Simulation summary

Formula & Space group & Method & Energy above hull (E$_{hull}$) [meV atom⁻¹] & Cohesive energy [eV atom⁻¹] & DOS(E$_{F}$) [per eV per atom] & Bare electronic specific heat coefficient γ [mJ/(mol K²)] & Crystal density [g/cm^3] & Heat of formation with spin-orbit effects included [eV atom⁻¹] \\
\hline
AuAsTe4 & C2/m & r2SCAN+rVV10 & 46 & 2.81 & 0.46 & 6.54 & 8.16 & 0.008 \\